First-principles data

With PET-OMAD-S (machine-learned potential), we obtain for Sc4AlN5 (Immm) a volume of the unit cell (20 atoms) of 212.3 Å³.
With r²SCAN, we obtain for ScGaN2 (P-3m1) a volume of the unit cell of 125.5 Å³ and a number of formula units Z of 3.
With r²SCAN, we obtain for Ti4C2Se (Cmcm) a volume of the unit cell (28 atoms) of 361.8 Å³ and a volume per atom of 12.92 Å³.
With SevenNet-l3i5 (machine-learned potential), we obtain for GeSi3 (Pmma) a volume of the unit cell of 169.8 Å³, a number of formula units Z of 2 and a volume per atom of 21.23 Å³.
Calculations on Ti2TaNi (P4/mmm) with GGA-PBEsol (remark: doubtful: it relaxed to a cell whose proportions differ from the given one's by over 8%) yield a volume of the unit cell (Z = 1) of 60.26 Å³.
Calculations on TiTa2NbN4 (I-4m2) with PET-OMAD-S (machine-learned potential) yield a volume of the unit cell of 163.8 Å³ and a number of atoms in the cell of 16.
With r²SCAN, we obtain for CdZn2MoN4 (Pmn2_1) a volume of the unit cell (16 atoms) of 209.0 Å³ and a volume per atom of 13.06 Å³.
Calculations on In5AlGa2Te8 (C2) with LDA yield a volume of the unit cell of 904.7 Å³ and a number of formula units Z of 2.
Calculations on CsGeO6I (P312) with r²SCAN yield a volume of the unit cell (9 atoms) of 151.2 Å³.
Calculations on MgHfCuIn (Imm2) with HSE06 yield a volume of the unit cell (8 atoms) of 151.9 Å³.
With LDA, we obtain for barium zincate (Cmcm) a volume of the unit cell (16 atoms) of 236.2 Å³ and a volume per atom of 14.77 Å³.
Calculations on C5H5FIN (P2_1/m) with r2SCAN+D3(BJ) yield a volume of the unit cell of 352.7 Å³ and a number of formula units Z of 2.
Calculations on RbPtGa6 (P4/mmm) with r²SCAN yield a volume of the unit cell of 163.1 Å³ and a number of atoms in the cell of 8.
With AM05, we obtain for palladium (Fm-3m) a volume of the unit cell of 58.14 Å³ and a number of atoms in the cell of 4.
With SCAN, we obtain for InGa4P2As3 (Imm2) a volume of the unit cell of 453.4 Å³ and a number of formula units Z of 2.
Calculations on Zr6PdGa (Pm-3) with r²SCAN yield a volume of the unit cell (Z = 1) of 164.2 Å³ and a volume per atom of 20.53 Å³.
Calculations on Ta3B2C (Cmmm) with r²SCAN yield a volume of the unit cell of 136.6 Å³, a number of atoms in the cell of 12 and a volume per atom of 11.38 Å³.
With r²SCAN, we obtain for NbWAl (Imma) a volume of the unit cell of 198.4 Å³ and a number of atoms in the cell of 12.
Calculations on Fr2AgGaF6 (Fm-3m) with r²SCAN yield a volume of the unit cell (40 atoms) of 705.6 Å³.
Calculations on Sr2ZrTiO6 (Fm-3m) with rigid-ion Morse (force field) yield a volume of the unit cell of 525.8 Å³ and a number of formula units Z of 4.
With GGA-PBE, we obtain for Sr2FePtO6 (P4/mmm) a volume of the unit cell of 124.1 Å³ and a number of formula units Z of 1.
With GGA-PBEsol, we obtain for Cd2Zn2Se3Te (Pm) a volume of the unit cell of 212.3 Å³ and a number of formula units Z of 1.
With GGA-PBE, we obtain for ZnHfO3 (R3c) a volume of the unit cell (hexagonal axes) of 352.2 Å³ and a number of formula units Z of 6.
With r2SCAN+rVV10, we obtain for Cd3Hg2Se4Te (R3m) a volume of the unit cell (hexagonal axes, 30 atoms) of 893.8 Å³.